Computed values

triclinic Sn<sub>2</sub>LiCs in P-1 | r2SCAN+rVV10 | cell volume 1140 Å³ | number of atoms in the cell 32
trigonal TaBa<sub>5</sub>Sb<sub>3</sub>O<sub>15</sub> in P3m1 | r2SCAN meta-GGA | cell volume 345.3 Å³ | number of formula units Z 1
orthorhombic CuKO in Cmcm | HSE06 hybrid DFT | cell volume (12 atoms) 264.1 Å³
Nb3Te5 in P1 | DFT (PBEsol) | cell volume (16 atoms) 390.8 Å³ | volume per atom 24.43 Å³
rhombohedral Be<sub>4</sub>Ti<sub>9</sub>C<sub>9</sub> in R-3m | r2SCAN meta-GGA | cell volume (hexagonal axes) 616.4 Å³ | number of atoms in the cell 66
FeCo2B in I-4 | DFT (PBE) | cell volume (Z = 8) 301.8 Å³ | volume per atom 9.430 Å³
tetragonal PbSiGe<sub>2</sub> in P-4m2 | DFT (PBE) | cell volume 108.2 Å³ | number of atoms in the cell 4
hexagonal Cu<sub>2</sub>CeLaSi<sub>2</sub> in P-6m2 | r2SCAN meta-GGA (remark: doubtful) | cell volume 251.9 Å³ | number of formula units Z 2
Rb2KAs in P63/mmc | r2SCAN meta-GGA | cell volume 325.8 Å³ | number of atoms in the cell 8
Ti3Pd3Ge2Si in P-62m | PET-OMat-S (machine-learned potential) | cell volume (9 atoms) 139.6 Å³
trigonal Al<sub>2</sub>B<sub>5</sub> in P-3m1 | r2SCAN meta-GGA | cell volume 368.3 Å³ | number of formula units Z 6
Sr<sub>2</sub>MnCrO<sub>6</sub> in Cmc2<sub>1</sub> | r2SCAN+U | cell volume (Z = 4) 471.2 Å³
triclinic W<sub>10</sub>AlNb in P-1 | PET-MAD-S 1.6 (machine-learned potential) | cell volume 192.3 Å³ | number of formula units Z 1
tetragonal Ba<sub>4</sub>NaSb<sub>3</sub>O in I4/mcm | r2SCAN+rVV10 | cell volume (36 atoms) 1246 Å³
In4N2AsSb in Pmm2 | rev-vdW-DF2 | cell volume 183.8 Å³ | number of formula units Z 1
rhombohedral magnesium nitride (Mg<sub>3</sub>N<sub>2</sub>) in R-3c | r2SCAN meta-GGA | cell volume (hexagonal axes, Z = 6) 358.8 Å³ | volume per atom 11.96 Å³